DFT results

Task: estimate the r²SCAN+rVV10 result for Au2O3Se3S (P-1).
Answer: total spin moment 0.00 μB/formula unit

Task: estimate the r²SCAN+U result for monoclinic Y3Cu3O8 (P2_1).
Answer: total magnetic moment 0.00 μB per formula unit

Task: estimate the r²SCAN+rVV10 result for tetragonal AgCu2TaS4 (P-42m).
Answer: total spin moment 0.00 μB/formula unit

Task: estimate the DFT (r2SCAN) result for hexagonal MgMn6Sn6 (P6/mmm) (remark: other calculations of this phase find no net moment).
Answer: magnetic moment per formula unit 16.39 μB

Q: What does DFT (PBE) give for delta-YH2 (Fm-3m)?
A: The net magnetic moment is 0.00 μB/formula unit.

Q: What does r²SCAN+rVV10 give for orthorhombic LaSb2 (Cmce)?
A: The total magnetic moment is 0.00 μB per formula unit.

Q: What does DFT (r2SCAN) give for ScCuSi (P4/nmm)?
A: The net moment is 0.00 μB/formula unit.

Q: What does DFT (r2SCAN) give for orthorhombic Mn6CoIr (Cmmm)?
A: The net magnetic moment is 8.50 μB/formula unit.